DFT results

- amorphous Ni55N31Si14: DFT-r2SCAN (remark: a learned potential made the glass) Kubo-Greenwood resistivity at 300 K 277 μΩ cm